We ran r2SCAN+rVV10 on ScCsSe2 (R-3m) and found that its average volume per atom is 28.8 Å³ per atom. We ran DFT-r2SCAN on Nb2Ba4O9 (P63/m) and found that its highest lattice vibrational frequency is 793 cm⁻¹, its ⟨ωph⟩ is 282 cm⁻¹, its Debye temperature θD from the average phonon frequency is 542 K, its max. phononic bandgap width is 28 cm⁻¹, its ZPE is 52.5 meV atom⁻¹ and its cV(298 K) is 0.352 J g⁻¹ K⁻¹. When In2SrO4 (Fd-3m) is calculated with GW (G₀W₀@r2SCAN), the computed min. direct gap is 3.70 eV, the Z(VBM) is 0.76, the Z_CBM is 0.84, the computed energy gap including spin-orbit interaction is 3.70 eV and the computed Eg^dir (with SOC) is 3.71 eV. When In2SrO4 (tunnel structure, Pnma) is measured, the band gap is 3.6 eV. We ran r2SCAN+U on AgCuSe2O8 (P-1) and found that its Bader partial charge averaged over Ag sites is 1.17 e, its Bader partial charge averaged over Cu sites is 1.36 e, its Bader partial charge averaged over Se sites is 2.97 e and its Bader partial charge averaged over O sites is -1.06 e. When Al2RhNb (P4/mmm) is calculated with MACE-MPA-0 (machine-learned potential), the formation enthalpy is -0.69 eV per atom. We ran DFT-r2SCAN on ZnMg14CaO16 (P4/mmm) and found that its B/G is 1.32, its P-wave velocity VP is 9.31 km s⁻¹, its transverse acoustic velocity is 5.72 km s⁻¹, its average sound velocity is 6.31 km s⁻¹, its Debye temp. is 883 K and its lower limit of lattice thermal conductivity is 2.5 W/mK. We ran DFT-r2SCAN on PtNbSi (P-62m) and found that its lightness (L*) is 76, its CIELAB a* is -1, its CIELAB b* is 5 and its CIELAB chroma is 5. When CrPSe3S (C2/m) (at 300 kelvin) is calculated with r2SCAN+rVV10, the κ-weighted median phonon group velocity for transport along the least conductive direction is 1.2 km s⁻¹ and the median τph (heat carriers, lowest-κ direction) is 43 ps. We ran DFT-r2SCAN on the (001) surface of Sc5ZrNi4 (P4/mmm) (ending in Zr over Sc) and found that its E_vac − EF is 4.02 eV. We ran DFT-HSE06 on ordered Mg0.2Cd0.8S (I-4) and found that its computed E_gap is 2.59 eV. We ran PET-OMAD-S (machine-learned potential) on stannite CdCu2SiTe4 (I-42m) ((001) in-plane biaxial strain of +1.5%, no out-of-plane cell relaxation) and found that its wavenumber of the lowest-lying optical phonon at the Brillouin zone centre (negative if imaginary) is 43.91 cm⁻¹. We ran DFT-r2SCAN on the (001) surface of TiTa4W3 (Pmmm) (ending in TiTa over W and, on the other side, ending in W over Ta) and found that its surface energy averaged over both terminations is 2.77 J/m2 and its mean tensile surface stress averaged over in-plane directions is 2.9 N/m. When ordered Sb3Te0.5Se1.5 (Pm) is calculated with SG4, the formation enthalpy is -0.11 eV per atom. When ZnPd2Mg2Sc (Pmc21) is calculated with DFT-r2SCAN, the R(450 nm) is 56 %, the R(550 nm) is 64 %, the R(633 nm) is 68 % and the R(650 nm) is 69 %. When PtRh3La2 (R-3m) is calculated with DFT-r2SCAN, the absorption cross section per unit volume of a small sphere in water from 400 to 700 nm is 13 μm²/μm³ and the absorption cross section per unit volume of a small sphere in water from 700 to 1350 nm is 3.1 μm²/μm³. We ran DFT-r2SCAN on a statistically disordered mixed crystal of Fe0.25Co0.75B (Pnma) and found that its mixing enthalpy ΔH_mix is 26.2 meV atom⁻¹, its ΔH_mix/[x(1 − x)] is 0.279 eV per shared site, its crystal density is 7.45 g/cm^3 and its excess volume relative to Vegard's law is -0.1 %. We ran DFT-r2SCAN on MnZnSrSe3 (Cmcm) and found that its first-neighbor distance r(Zn–Se) is 2.42 Å, its first-neighbor distance r(Mn–Se) is 2.77 Å and its first-neighbor distance r(Sr–Se) is 3.14 Å. We ran DFT-r2SCAN on SnGa2Ir2RhY3 (Amm2) and found that its elastic constant C44 is 28.1 GPa, its elastic constant C55 is 51.1 GPa and its elastic constant C66 is 59.0 GPa. We ran DFT-r2SCAN on Pd8BBi2 (C2/m) and found that its first-neighbor distance r(Pd–B) is 2.06 Å, its shortest Pd–Pd distance is 2.72 Å and its first-neighbor distance r(Pd–Bi) is 2.81 Å. When Cl at the O position (Cl_O) in Bi2CaO4 (C2/c) (crystallographic site 8f, atomic coordinates (0.1, 0.06, 0.28)) is calculated with r2SCAN with HSE06 band edges, the ZPL energy for hole capture by the -1 charge state is 2.86 eV, the relaxation energy E_rel (hole capture, initial charge -1) is 0.97 eV, the mean phonon energy Eph for capture of a hole by the -1 charge state is 30 meV, the classical barrier for nonradiative hole capture in charge state -1 is 0.93 eV, the emission peak energy for radiative hole capture in charge state -1 is 1.90 eV and the full width at half maximum of the emission band at 300 K for hole capture at charge -1 is 0.55 eV. We ran DFT-r2SCAN on Pd8Nb2As (Immm) and found that its Bader partial charge averaged over Nb sites is 1.50 e, its Bader partial charge averaged over Pd sites is -0.40 e and its Bader partial charge averaged over As sites is 0.18 e. When Cd3PClI2 (Pm) is calculated with DFT-PBEsol, the formation enthalpy is -0.58 eV per atom. When Sn2AgAs3 (Cc) is calculated with r2SCAN+rVV10 (remark: may be too low, without LO-TO splitting), the highest lattice vibrational frequency is 237 cm⁻¹. We ran DFT-r2SCAN on GaLi3P2 (Cmce) and found that its r2SCAN electronic dielectric constant is 7.16.